DFT results

DFT-PBEsol predicts that C3Nb2Ta (space group P-3m1, no. 164) has a conventional cell volume of 65.95 Å³ and a number of formula units Z of 1. HSE06+D3 gives Mo3S4Se4W (space group Pm, no. 6) a cell volume of 227.6 Å³, a number of formula units Z of 1 and a volume per atom of 18.97 Å³. DFT-PBEsol gives Al3Cu2Ni (space group Imma, no. 74) a unit cell volume (Z = 4) of 345.2 Å³. DFT-r2SCAN predicts that wurtzite ClLi has a cell volume V of 82.24 Å³ and a number of atoms in the cell of 4. DFT-r2SCAN predicts that dugganite-type Mn3O14P2Pb3Te has a volume of the unit cell of 334.9 Å³ and a number of atoms in the cell of 23. DFT-r2SCAN predicts that AlAs3PSb3 (space group R3m, no. 160) (remark: doubtful: it relaxed to a cell whose proportions differ from the given one's by over 8%) has a volume of the unit cell (hexagonal axes, 24 atoms) of 793.2 Å³. DFT-r2SCAN gives InNNb3 (space group Cmcm, no. 63) a volume of the unit cell (Z = 4) of 320.6 Å³. PET-OMat-S (machine-learned potential) predicts that As3GaIn3N (space group Cm, no. 8) has a unit cell volume of 389.4 Å³ and a number of atoms in the cell of 16. DFT-HSE06 predicts that CaSb2Zr (space group R3m, no. 160) has a conventional cell volume (hexagonal axes) of 342.2 Å³ and a number of formula units Z of 3. DFT-HSE06 predicts that AlGa2InS6 (space group C2/c, no. 15) has a unit-cell volume of 815.0 Å³ and a number of formula units Z of 4. r²SCAN+U predicts that FFeI6Na4 (space group F-43m, no. 216) has a unit cell volume of 1961 Å³ and a number of formula units Z of 4. DFT-r2SCAN gives Mo14WZr (space group Cmmm, no. 65) a volume of the unit cell of 510.1 Å³ and a number of atoms in the cell of 32. PET-OMat-S (machine-learned potential) gives Mo3Rh (space group Pm-3n) a unit cell volume (8 atoms) of 123.1 Å³ and a volume per atom of 15.38 Å³. DFT-r2SCAN predicts that In3Mg4N (space group P-3m1, no. 164) has a unit cell volume (8 atoms) of 159.0 Å³. DFT-r2SCAN gives AgMg5 (space group P-6m2, no. 187) a cell volume (6 atoms) of 126.8 Å³. r²SCAN+rVV10 predicts that Hg4SSeTe2 (space group I-42m, no. 121) has a unit cell volume of 494.1 Å³ and a number of formula units Z of 2. r²SCAN+rVV10 gives AgCl6Ta (space group R-3, no. 148) a conventional cell volume (hexagonal axes) of 576.2 Å³ and a number of atoms in the cell of 24. DFT-PBEsol gives CoO (space group I-4m2, no. 119) a volume of the unit cell of 42.04 Å³ and a number of atoms in the cell of 4. DFT-PBEsol gives P3SiZr2 (space group P-4m2, no. 115) a cell volume (Z = 1) of 98.03 Å³. DFT-r2SCAN predicts that CCa2InIr (space group P4/mmm, no. 123) has a volume of the conventional unit cell of 102.1 Å³, a number of formula units Z of 1 and a volume per atom of 20.42 Å³. DFT-HSE06 predicts that Y2CI2 (space group P-3m1) has a conventional cell volume (5 atoms) of 145.1 Å³. r²SCAN+rVV10 predicts that Br6Tl2W (space group I4/m, no. 87) has a volume of the conventional unit cell (18 atoms) of 542.7 Å³ and a volume per atom of 30.15 Å³. HSEsol gives CeGeMn (space group P4/nmm, no. 129) a cell volume (6 atoms) of 110.8 Å³. DFT-PBEsol predicts that TaV4 (space group I4/m) has a cell volume V of 139.6 Å³ and a number of atoms in the cell of 10. SOGGA gives SnTi3 (space group I4/mmm, no. 139) a volume of the conventional unit cell (8 atoms) of 138.5 Å³. MACE-MPA-0 (machine-learned potential) predicts that CuPS3 (space group P42/mnm) has a unit cell volume (20 atoms) of 435.9 Å³ and a volume per atom of 21.79 Å³. DFT-r2SCAN predicts that GaInTi6 (space group Cmmm, no. 65) has a unit cell volume (16 atoms) of 276.6 Å³. PET-OMAD-S (machine-learned potential) gives BInN2 (space group P3m1, no. 156) a unit cell volume (4 atoms) of 41.89 Å³. EAM (force field) gives Au2Cu2Mo (space group P-3m1, no. 164) a conventional cell volume of 76.69 Å³, a number of formula units Z of 1 and a volume per atom of 15.34 Å³. DFT (LDA) gives TaTiC2 (space group R-3m) a unit cell volume (hexagonal axes, 12 atoms) of 122.9 Å³. PET-MAD-S 1.6 (machine-learned potential) predicts that Ag3Hg2LiSe8Si2 (space group P1, no. 1) has a unit-cell volume (Z = 1) of 407.3 Å³. MACE-MPA-0 (machine-learned potential) gives GeMgO4Zn2 (space group P3m1, no. 156) a volume of the unit cell of 107.4 Å³, a number of atoms in the cell of 8 and a volume per atom of 13.43 Å³.